DFT results

formula & space group & functional & result \\
\hline
Y4Bi3P & Cmmm & r²SCAN+rVV10 & electronic density of states N(E_F) with SO coupling 0.15 per eV per atom \\
WRu5Si4 & P4/mmm & r2SCAN & electronic density of states N(E_F) with SO coupling 0.25 per eV per atom; cohesive energy including spin-orbit coupling 6.21 eV per atom \\
Ba3Au2Sn2 & C2/m & r2SCAN & electronic density of states N(E_F) with SO coupling 0.55 per eV per atom \\
L21 Pd2ZrSn & - & r2SCAN & electronic density of states N(E_F) with SO coupling 0.41 per eV per atom \\
CsCuPaTe4 & P21/m & r²SCAN+rVV10 & electronic density of states N(E_F) with SO coupling 0.25 per eV per atom \\
Pd2AgAu3In3 & P-62m & r2SCAN & electronic density of states N(E_F) with SO coupling 0.28 per eV per atom \\
La2Ni2Sn & Cmmm & r2SCAN & electronic density of states N(E_F) with SO coupling 0.75 per eV per atom \\
IrPt2Cu & R-3m & r2SCAN & electronic density of states N(E_F) with SO coupling 0.94 per eV per atom; cohesive energy including spin-orbit coupling 5.16 eV per atom \\
Gd3BiRh4O14 & R-3m & r2SCAN & electronic density of states N(E_F) with SO coupling 0.20 per eV per atom \\
Sr2CuAu3Ge4 & P-4m2 & r2SCAN & electronic density of states N(E_F) with SO coupling 0.35 per eV per atom \\
SrIn3Bi3 & P21/m & r²SCAN+rVV10 & electronic density of states N(E_F) with SO coupling 0.47 per eV per atom \\
LiMgPdSb & F-43m & r2SCAN & electronic density of states N(E_F) with SO coupling 0.09 per eV per atom \\
AsTe2 & Pnma & r²SCAN+rVV10 & electronic density of states N(E_F) with SO coupling 0.32 per eV per atom \\
Zr6NiSn2 & P-62m & r2SCAN & electronic density of states N(E_F) with SO coupling 0.82 per eV per atom \\
Y2Au4ZnIn & P4/mmm & r2SCAN & electronic density of states N(E_F) with SO coupling 0.41 per eV per atom \\
Bi & Cmcm & r²SCAN+rVV10 & electronic density of states N(E_F) with SO coupling 0.45 per eV per atom \\
HfNi2B4 & Immm & r2SCAN & electronic density of states N(E_F) with SO coupling 0.40 per eV per atom; cohesive energy including spin-orbit coupling 6.20 eV per atom \\
V2Ni6Ir & C2/m & r2SCAN & electronic density of states N(E_F) with SO coupling 0.96 per eV per atom; cohesive energy including spin-orbit coupling 5.00 eV per atom \\
Ti3Pd6Sn & P-1 & r2SCAN & electronic density of states N(E_F) with SO coupling 0.57 per eV per atom \\
Zr3Ir2PdZn3 & P-62m & r2SCAN & electronic density of states N(E_F) with SO coupling 0.57 per eV per atom \\
MnCoPt6 & C2/m & r2SCAN & electronic density of states N(E_F) with SO coupling 0.90 per eV per atom; cohesive energy including spin-orbit coupling 5.09 eV per atom \\
Cu2Au8In & C2/m & r2SCAN & electronic density of states N(E_F) with SO coupling 0.29 per eV per atom \\
MgHf6In & P4/mmm & r2SCAN & electronic density of states N(E_F) with SO coupling 0.89 per eV per atom \\
SrCa2Ag2Sn2 & R-3m & r2SCAN & electronic density of states N(E_F) with SO coupling 0.14 per eV per atom \\